DFT results

Zn7Cu (space group No. 225) was studied in DFT (PBEsol), where its cell volume V (32 atoms) equals 434.8 Å³ and its volume per atom equals 13.59 Å³. Within PET-OMat-S (machine-learned potential), Pb2Ge2STe3 (space group No. 160) is found to have a cell volume V (hexagonal axes) of 721.6 Å³, a number of formula units Z of 3 and a volume per atom of 30.07 Å³. Within DFT-LDA, Al2Au2Cu (space group No. 164) is found to have a cell volume V of 78.55 Å³ and a number of atoms in the cell of 5. Within r2SCAN meta-GGA, SnHg2Li8 (space group No. 166) is found to have a cell volume V (hexagonal axes) of 581.1 Å³ and a number of atoms in the cell of 33.